At the r2SCAN meta-GGA level, Ca4InSi3 (space group Pmm2) shows a partial DOS of Ca 3d states at EF per eV and Ca atom of 0.17, a partial DOS of In 5s states at EF per eV and In atom of 0.008, a partial DOS of In 5p states at EF per eV and In atom of 0.28 and a partial DOS of Si 3p states at EF per eV and Si atom of 0.12. According to r2SCAN shifted to the HSE06 gap, KBaRhH6 (space group F-43m) has a RI (long-wavelength limit) of 1.88, a high-frequency dielectric constant of 3.54, a refractive index n (λ = 589 nm) of 1.93, a Vd of 24, a direct absorption onset at α = 1 μm⁻¹ of 4.48 eV and a calculated absorption edge offset above Eg of 0.15 eV.